DFT results

We ran GGA-PBEsol on Ba3Zn2O5 [Immm] and found that its volume is 16 Å³ per atom.

When TiMo5CuAg [Pmm2] is calculated with GGA-PBEsol, the volume is 15 Å³ per atom.

When AgHg2InTe4 [I-42m] is calculated with MS0, the volume is 34 Å³ per atom.

We ran r²SCAN+rVV10 on Cs3Sn2I4Cl3 [Imm2] and found that its volume is 43 Å³ per atom.

When SrSn2Te3 [P-3m1] is calculated with r²SCAN, the volume is 34 Å³ per atom.

When V4CrSi3 [I4/mcm] is calculated with GGA-PBEsol, the volume is 12 Å³ per atom.

When Ta2Ru5P [Pbam] is calculated with r²SCAN, the volume is 14 Å³ per atom.

When FeAg3 [Pm-3m] is calculated with LDA (remark: not the ground state), the volume is 15 Å³ per atom.